{"compound": "BaBiF5", "space_group": "C2/c, No. 15", "method": "DFT-r2SCAN", "average Ba Bader charge [e]": 1.75, "average Bi Bader charge [e]": 2.27, "average F Bader charge [e]": -0.80}
{"compound": "Y6TeSe5", "space_group": "C2/m, No. 12", "method": "r2SCAN+rVV10", "average Y Bader charge [e]": 1.66, "average Te Bader charge [e]": -1.50, "average Se Bader charge [e]": -1.69}
{"compound": "MgHg4Te5", "space_group": "P3m1", "method": "r2SCAN+rVV10", "average Mg Bader charge [e]": 1.60, "average Hg Bader charge [e]": 0.18, "average Te Bader charge [e]": -0.46}
{"compound": "TiAl28", "space_group": "I-43m, No. 217", "method": "DFT-r2SCAN", "average Ti Bader charge [e]": 1.10, "average Al Bader charge [e]": -0.04}
{"compound": "LaYSi", "space_group": "P4/nmm, No. 129", "method": "DFT-r2SCAN", "average La Bader charge [e]": 1.17, "average Y Bader charge [e]": 1.17, "average Si Bader charge [e]": -2.33}
{"compound": "CaMgAu4", "space_group": "C2/m, No. 12", "method": "DFT-r2SCAN", "average Ca Bader charge [e]": 1.42, "average Mg Bader charge [e]": 1.64, "average Au Bader charge [e]": -0.76}
{"compound": "EuH2", "space_group": "P63/mmc", "method": "DFT-r2SCAN", "average Eu Bader charge [e]": 1.38, "average H Bader charge [e]": -0.69}
{"compound": "LaNiPoO6", "space_group": "C2, No. 5", "method": "r2SCAN+U", "average La Bader charge [e]": 2.30, "average Ni Bader charge [e]": 1.49, "average Po Bader charge [e]": 2.99, "average O Bader charge [e]": -1.13}